Computed values

CsPO2S [P-1]
functional: r2SCAN0
calculated minimum vertical gap between the valence and conduction bands: 6.57 eV
density: 3.22 g cm⁻³
ΔE vs. competing phases: 8 meV atom⁻¹

ScCuBaTe3 [Cmcm], temperature: 190
functional: self-consistent phonons (a learned potential corrected by r2SCAN, on DFT's structure as the potential relaxed it when warm)
lowest static phonon frequency in the supercell at 190 K (SCPH, r2SCAN-corrected potential): 20 cm-1
static ω of the softest cell-doubling phonon (T = 190 K, SCPH, r²SCAN-corrected ML potential): 20 cm-1
static-limit frequency of the softest q = 0 optical phonon at 190 K from SCPH with a machine-learned force field corrected to r²SCAN: 43 cm-1
anharmonicity measure σ including zero-point motion at 190 K from SCPH with an r2SCAN-corrected potential: 0.24
SCPH volume V at T = 190 K with an interatomic potential corrected to the r2SCAN level: 29.87 Å³/atom
vibrational contribution to the free energy at 190 K by SCPH with an interatomic potential corrected to the r2SCAN level: -13.3 meV atom⁻¹

Si9O20H4 [I-4]
functional: r2SCAN+rVV10
E_f: -2.66 eV per atom

Cs3TlV2O6F2 [P-3m1]
functional: r2SCAN meta-GGA
r2SCAN high-frequency relative permittivity: 3.13

Fe2Sr3O5Cl2 [I4/mmm]
functional: r2SCAN linear response, mean field
mean-field T_N from linear-response exchange constants: 1212 K

sodium hydroxide [Cm]
functional: r2SCAN+rVV10
E_f: -1.43 eV per atom
measured: NaOH (rhombic, Cmcm): formation enthalpy = -425 kJ/mol, or -1.47 eV/atom (298 K)

BiK2Cs [F-43m]
functional: HSE06 hybrid DFT
calculated VBM–CBM gap: 0.56 eV

AlRuReZr [F-43m]
functional: r2SCAN+rVV10, for the best-conducting or the mean polarisation
Epl of the lowest plasmon mode (best-conducting or average polarization): 18.83 eV

silicon [P2_1/m]
functional: r2SCAN meta-GGA
net spin moment: 0.00 Bohr magnetons per atom

Mn3Ni3Li4O10 [P-1]
functional: r2SCAN+rVV10
density: 5.09 g cm⁻³
ΔE vs. competing phases: 25 meV atom⁻¹
cohesive energy (E_coh): 4.93 eV per atom

ZnPd3Ca2 [R-3m]
functional: DFT (PBEsol)
atomic volume: 18.2 Å³/atom

rock-salt HfC [Fm-3m]
functional: r2SCAN meta-GGA
atomic volume: 12.5 Å³/atom

Ag5Ti3Li2 [P4/nmm]
functional: PET-MAD, quasi-harmonic to first order (on a structure that the potential relaxed and DFT didn't)
average linear thermal expansion coefficient at room temperature (machine-learning potential): 16.4 ppm/°C
linear thermal expansivity α averaged over 300–1000 K with a machine-learned force field: 17.1 ppm/°C
lattice thermal expansion coefficient (1/a)(da/dT) at room temperature with an ML potential: 16.8 ppm/°C
αb (300 K, MLIP): 16.8 ppm/°C
coefficient of linear thermal expansion parallel to c at room temperature (machine learning force field): 15.6 ppm/°C

Y3AlN [Pm-3m]
functional: r2SCAN meta-GGA
room-temperature resistivity: 25.5 uOhm cm

Be2MgF6 [C2]
functional: r2SCAN meta-GGA
density: 2.26 g cm⁻³
ΔE vs. competing phases: 65 meV atom⁻¹
cohesive energy (E_coh): 5.17 eV per atom

PtMg [P-6m2]
functional: rSCAN
density of states N(E) averaged over approximately EF ± 0.2 eV: 0.430 states/eV per atom
⟨vF⟩: 8.605 10⁵ m/s

Mg4P6N12S [I-43m], (100) surface
functional: r2SCAN meta-GGA
E_vac − E_VBM: 5.02 eV

ZnSrSbF [P4/nmm]
functional: PET-OMAD-S (machine-learned potential)
lowest ω_opt(Γ) (< 0 if imaginary): 52.98 cm-1

RhTaGe [Pnma], element: Ge
functional: a learned potential, harmonic, on a structure that the potential relaxed and DFT didn't
lowest Γ-point optical phonon frequency from a machine-learned potential (negative if imaginary): 90 cm-1
highest zone-centre mode wavenumber from an ML force field neglecting LO/TO splitting: 293 cm-1
minimum phonon frequency over cell-doubling q-points with a machine-learned interatomic potential (negative values denote imaginary frequencies): 58 cm-1
imaginary soft-mode frequency from an ML potential (most negative value, 0 if none): 0 cm-1
highest phonon frequency from a machine-learned interatomic potential: 300 cm-1
mean phonon frequency ⟨ω⟩ (MLIP): 178 cm-1

ordered Sc0.5In0.5N [P3m1]
functional: PET-MAD-S 1.6 (machine-learned potential)
atomic volume: 15.0 Å³/atom

rhombohedral aluminium carbide, (0001) plane strained biaxially by -2.4%, remaining dimensions unchanged
functional: PET-OMat-S (machine-learned potential)
strain energy: 19.25 meV atom⁻¹
average in-plane normal stress (+ tensile, − compressive): -11.65 GPa

Cs2Sn2O3 [I213], interstitial H
functional: the study of a defect (r2SCAN, against HSE06's band edges)
defect formation energy (DFE) with EF at the center of the band gap, under defect-favoring growth conditions: 1.55 eV

(110) GaAs substrate covered with 1 atomic planes of MgS followed by Ag
functional: LDA
electron SBH: 1.41 eV
log10 DOS at mid-gap: 13.92 per eV and cm²
interface separation work (W_sep): 1.35 J/m2
index of interface behaviour S: 0.37

boron nitride [F-43m], biaxial ε∥ = -2%, (001) plane
functional: DFT-LDA
conduction-band effective mass: 0.38 m_0

Zr3O [R-3c]
functional: DFT (PBEsol)
electron–phonon coupling constant times mean square phonon energy: 121 meV²
logarithmically averaged phonon energy ħω_log: 18.0 meV

P2S5 [Fdd2]
functional: DFT (PBEsol)
remark: doubtful
directionally averaged hole effective mass (harmonic mean): 1.325 m_0

MnCsO2 [Cmcm]
functional: r2SCAN+rVV10
atomic volume: 21.6 Å³/atom

L12 Ag3Au
functional: DFT (PBE)
atomic volume: 17.7 Å³/atom

AgNi3Mg4Sb4 [P-43m]
functional: DFT (PBEsol)
calculated VBM–CBM gap: 0.00 eV

marcasite-type ruthenium diarsenide, biaxial ε∥ = -0.75%, (100) plane
functional: GLLB-SC
calculated VBM–CBM gap: 0.51 eV
measured: unstrained RuAs2 (Pnnm): band gap = 0.8 eV

Na3BP2 [C2/c]
functional: HSE06 hybrid DFT
calculated VBM–CBM gap: 2.15 eV

Ag2KPS4 [I-42m], gap: HSE06, wavelength: 589, thickness: 500
functional: r2SCAN with independent particles and HSE06's gap, at 589 nm
refractive index at 589 nm (for photon energies below the direct gap): 2.42
double refraction at 589 nm (if that is longer than the direct-gap wavelength): 0.150